* GaCa$_{2}$SbO$_{6}$ (C2/m, No. 12): PBEsol mean electron effective mass 0.42 m_e
* RuMnV$_{4}$ (P4/mmm, No. 123): r²SCAN states at the Fermi level per eV per atom of its element (V 3d) 0.44, states at the Fermi level per eV per atom of its element (Mn 3d) 0.31, states at the Fermi level per eV per atom of its element (Ru 4d) 0.18
* ordered FrCd$_{0.5}$Zn$_{1.5}$F$_{6}$ (R$\bar{3}$m, No. 166): HSE06 computed gap of one spin 6.99 eV
* Al$_{5}$Ir$_{3}$La (Pnma, No. 62): r²SCAN formation energy -0.94 eV/atom
* AlNbO3 (C2/m): r²SCAN, at 300 K with vibrations volume at 300 K with vibrations by r2SCAN 11.17 Å³ per atom
* ordered Hf$_{1.5}$Zr$_{0.5}$Rh (P4mm, No. 99): r²SCAN field gradient Vzz (Zr) 2.63 ×10²¹ V/m², field gradient's asymmetry (Zr) 0.00, quadrupole coupling size (Zr) 11.2 MHz, highest NQR line (Zr) 3.36 MHz
* Au$_{3}$Ag$_{2}$Ba (Cmcm, No. 63): r²SCAN interband ε2 (0.5 eV) 37, interband ε2 (0.75 eV) 24, interband ε2 (1 eV) 30, interband ε2 (1.25 eV) 29, interband ε2 (1.5 eV) 26, interband ε2 (2 eV) 18
* Fe3CoAl4 (I4/mmm): r²SCAN density 5.69 g/cm³, energy above competing phases 56 meV/atom, cohesive energy 4.40 eV/atom, states at Fermi level 0.40 per eV per atom
* LuSeO3F (P-1), -1% biaxial strain in the (001) plane: r²SCAN longest distance from O to its first shell of neighbours 1.734 Å, strain normal to the (001) plane -0.221 %
* Sn$_{2}$Ni$_{4}$YLa (P$\bar{6}$m2, No. 187), tin-119 Mössbauer spectra: r²SCAN isomer shift against CaSnO3 or SnO2 (Sn) 1.49 mm/s, quadrupole splitting (Sn) -1.21 mm/s, field gradient Vzz (Sn) 14.6 ×10²¹ V/m², field gradient's asymmetry (Sn) 0.00
* ordered Mg$_{0.2}$Cd$_{0.8}$Se$_{0.6}$S$_{0.4}$ (C2, No. 5): HSE06 formation energy -0.91 eV/atom
* Pu$_{3}$CeK$_{4}$S$_{8}$ (R$\bar{3}$m, No. 166): r²SCAN+rVV10 shifted to the HSE06 gap computed onset above band gap 0.00 eV, onset of direct absorption at 10 per μm 3.08 eV, direct absorption at 589 nm 0.00 per μm, efficiency of an ideal solar cell 0.5 μm thick by direct absorption 12.4 %